Calculated properties

Formula & Space group & Theory & Remark & Result \\
\hline
ScTi5N6 & No. 12 & DFT (r2SCAN) & - & unit cell volume (24 atoms) 233.8 Å³ \\
Cd2Si2AsP3 & No. 5 & DFT (r2SCAN) & - & unit cell volume 350.1 Å³; number of formula units Z 2 \\
MgAlInSiO6 & No. 146 & hybrid DFT (HSE06) & - & unit cell volume (hexagonal axes, 30 atoms) 287.3 Å³ \\
La2AgCu & No. 38 & SG4 & - & cell volume V (8 atoms) 204.9 Å³ \\
LaSb2B2N & No. 139 & DFT-PBEsol & - & volume of the unit cell (Z = 2) 214.6 Å³ \\
ordered Pb2Cu2Te0.5S0.5Se2 & No. 2 & MACE-MPA-0 (machine-learned potential) & - & unit-cell volume (14 atoms) 342.5 Å³ \\
Cs2ZrSeCl4 & No. 71 & DFT (r2SCAN) & - & unit-cell volume 1235 Å³; number of atoms in the cell 32 \\
EuCo9Sn2 & No. 141 & PBE+U & - & volume of the conventional unit cell (48 atoms) 691.2 Å³ \\
Sr4Bi2O & No. 107 & MACE-MPA-0 (machine-learned potential) & doubtful & conventional cell volume 448.3 Å³; number of atoms in the cell 14 \\
Ca3GeSi2O9 & No. 2 & DFT (r2SCAN) & - & conventional cell volume (Z = 2) 408.9 Å³ \\
PtPd2Cu6 & No. 12 & EAM (force field) & - & unit cell volume 226.5 Å³; number of atoms in the cell 18; volume per atom 12.58 Å³ \\
Y2Ag4GaSi3 & No. 38 & DFT-PBEsol & - & unit cell volume 362.2 Å³; number of atoms in the cell 20; volume per atom 18.11 Å³ \\
KLiTe & P4/nmm & vdW-DF-cx & - & cell volume V (6 atoms) 178.6 Å³ \\
Sr2HfSnO6 & I4/m & DFT-PBEsol & - & cell volume V 266.9 Å³; number of atoms in the cell 20 \\
Zn8ScGa15O32 & R-3m & r2SCANh & - & cell volume (hexagonal axes) 1734 Å³; number of formula units Z 3 \\
Cu2NF & No. 115 & DFT-PBE & - & volume of the conventional unit cell 48.46 Å³; number of formula units Z 1 \\